Calculated properties

Cu3GaY2 (Cm, #8) by DFT-r2SCAN => mean distance from the Ga site to its 4 nearest neighbours 2.544 Å